Simulation summary

crystal, space group, functional, remark, result
Sr2MgWO6, I4/m, PBE, -, cell volume (20 atoms) 254.9 Å³; volume per atom 12.75 Å³
Mg3Pd2AgIn3, P-62m, PBE, -, cell volume (9 atoms) 177.5 Å³; volume per atom 19.72 Å³
AlWMoNi, F-43m, PBE, -, cell volume 230.7 Å³; number of atoms in the cell 16
In2Ga3As2Sb3, Imm2, PBEsol, -, cell volume (20 atoms) 567.9 Å³
LiAg3TiSe3S, R3m, SevenNet-0+D3(BJ) (machine-learned potential), -, cell volume (hexagonal axes) 641.0 Å³; number of atoms in the cell 27; volume per atom 23.74 Å³
Ca2Hf3C3O2, I4/mmm, r2SCAN, -, cell volume 259.8 Å³; number of atoms in the cell 20; volume per atom 12.99 Å³
NbSiC2, R3m, PBE, -, "cell volume (hexagonal axes, Z = 3) 148.8 Å³"
Si3GeS6Se2, P1, optB88-vdW, -, cell volume 302.5 Å³; number of formula units Z 1
LaPbO2Cl, P21/m, HSE06, -, cell volume (Z = 2) 228.8 Å³
Mn3O2(SO4)2, P-1, r2SCAN, -, cell volume 178.4 Å³; number of formula units Z 1
trigonal FePO4, -, PET-OMat-S (machine-learned potential), not the ground state, cell volume 270.7 Å³; number of atoms in the cell 18
Cd2SiGeN4, I-4, PBEsol, -, cell volume 197.1 Å³; number of formula units Z 2; volume per atom 12.32 Å³